Calculated properties

When a GaP(100) [F-43m]/Cu3NbS4(100) [P-43m] stack, coincidence cell 2 is calculated with r2SCAN+rVV10, the shortest distance across is 2.22 Å.